Simulation summary

We ran PBEsol, quasi-harmonic to first order on Ti3V2Si3 [P63/mcm, no. 193] and found that its α_c (300 K, PBEsol) is 10.2 10⁻⁶/K.